First-principles data

Compound & Symmetry & Case & Method & Remark & Valence band maximum below the vacuum level [eV] \\
\hline
AgNaF$_{4}$(112) slab & No. 140 & terminated by F over 2 F, from the bulk band edges & HSE06 & - & 10.38 \\
Cu$_{2}$Nd$_{4}$O$_{7}$(101) slab & No. 12 & - & r²SCAN+U & 4f levels left out & 4.95 \\